## CuF6Ni (space group P-1)
r²SCAN+U results
conventional cell volume (Z = 1): 86.16 Å³